{"formula": "MnIr2Ga", "sg": "P4/mmm", "xc": "SevenNet-0 (machine-learned potential)", "remark": "doubtful: it relaxed to a cell whose proportions differ from the given one's by over 8%", "unit cell volume (Z = 1) [Å³]": 56.14}
{"formula": "cubic ordered TlBr0.25Cl0.75", "sg": "Pm-3m", "xc": "PW91", "unit cell volume [Å³]": 277.1, "number of atoms in the cell": 8}